Computed values

Compound  Symmetry  System  Theory  Result
BiGaSr₂As  P2₁/m  -  hybrid DFT (HSE06)  calculated band gap in the presence of spin-orbit coupling 0.00 eV
ZnPbF₆  R-3  n-type conduction  HSE06 + SOC  absolute Seebeck coefficient S(T = 900 K) at doping level N = 1e+18 cm⁻³ -581 μV K⁻¹; absolute Seebeck coefficient S(T = 900 K) at doping level N = 1e+19 cm⁻³ -384 μV K⁻¹; absolute Seebeck coefficient S(T = 900 K) at doping level N = 1e+20 cm⁻³ -196 μV K⁻¹; absolute Seebeck coefficient S(T = 900 K) at doping level N = 1e+21 cm⁻³ -61 μV K⁻¹